DFT results

Crystal	Symmetry	Method	Total magnetic moment [μB per formula unit]
CaYPS	P4/mmm	DFT-HSE06	0.00
LaPN2	C2/c	DFT-r2SCAN	0.00